r²SCAN gives tetragonal VCoIr2 in P4/mmm, tetragonal a DOS at EF with SOC of 0.59 per eV per atom and an E_coh (SOC) of 5.90 eV atom⁻¹.
r²SCAN predicts that monoclinic Li2Sc2ZrS6 in C2/m, monoclinic has an electron effective mass of 0.63 mₑ.
r²SCAN gives monoclinic Sc6CuAl3 in P2_1/m, monoclinic a calculated E_gap of 0.00 eV.
PBEsol+DMFT predicts that FeCo2InN in P4/mmm has a calculated E_gap of 0.00 eV.
HSE06 gives tetragonal HgZnSe2 in I-42d, tetragonal (at 4.5 GPa) (remark: without LO-TO splitting) a maximum zone-center phonon frequency (no LO-TO splitting) of 243 cm-1.
r²SCAN predicts that the Pt–InGaP2(001) interface has an interfacial energy of -1.14 J m⁻².
Boltzmann equation in r2SCAN+rVV10 gives tetragonal Cs2MgSnTe4 in I-42m, tetragonal a wave-like tunneling fraction of the lattice thermal conductivity at 300 K from the Boltzmann transport equation with r2SCAN of 6.20 %, a κL,max/κL,min at 300 K (r2SCAN, BTE) of 1.96, a worst-direction phonon thermal conductivity kph at 300 K (Boltzmann transport, r2SCAN) of 0.77 W/(m·K), an average frequency-normalised phonon linewidth at 300 K (Boltzmann transport, r2SCAN) of 2.04 % and a direction-averaged lattice thermal conductivity κL at 300 K from dispersion-corrected r2SCAN of 1 W/(m·K).
HSE06+SOC gives the AlGaAs (Al content 6.25%)/In0.1875Al0.375Ga0.4375As heterojunction, coherently strained to (001)-oriented Al0.0625Ga0.9375As a barrier height for electrons going from Al0.0625Ga0.9375As to In0.1875Al0.375Ga0.4375As of 0.121 eV, a barrier height for holes going from Al0.0625Ga0.9375As to In0.1875Al0.375Ga0.4375As of 0.101 eV, a calculated band gap of Al0.0625Ga0.9375As of 1.377 eV and a calculated band gap of In0.1875Al0.375Ga0.4375As of 1.600 eV.
MACE-MPA-0 (machine-learned potential) gives tetragonal CaGeAs2 in I-42d, tetragonal a V/N of 26.2 Å³ per atom.
r2SCAN+U shifted to the HSE06 gap predicts that BaCuCrF7 in C2 has a refractive index (589 nm, nearly ⊥ ab plane) of 1.56, a b-axis refractive index at 589 nm of 1.56 and a n(589 nm) at 5° from the a axis of 1.57.
r²SCAN predicts that FeRh2Zn in Fm-3m has a calculated density of 10.24 g/cm^3, a formation energy ΔEcp relative to the most competing phases of -27 meV atom⁻¹, a cohesive energy Ec of 4.65 eV atom⁻¹ and a total density of states (TDOS) at EF of 0.37 per eV per atom.
r²SCAN gives tetragonal RhNi4Al5 in P4/mmm, tetragonal an electrical resistivity at 300 K of 8.2 μΩ-cm.
r2SCAN+D3(BJ) gives Ba2Al2Se5 in P-3m1 a lowest zone-centre optic mode frequency (negative when imaginary) of 48.48 cm-1.
LDA predicts that tetragonal Mg6NiPtPd4 in I4/mmm, tetragonal (+1.6% uniaxial strain along [001], other dimensions held) has a DOS near EF (about ±0.4 eV) of 0.310 states/eV per atom.
As measured, WSi2 (I4/mmm) has a work function of 4.62 eV. r²SCAN predicts that the (11-2) surface of WSi2 in C2/c has a vacuum work function of 4.48 eV.
r²SCAN gives trigonal Ba3CaZn8 in P3m1, trigonal an absorption cross section per unit volume of a small sphere in water from 400 to 700 nm of 17 μm²/μm³ and an absorption cross section per unit volume of a small sphere in water from 700 to 1350 nm of 4.9 μm²/μm³.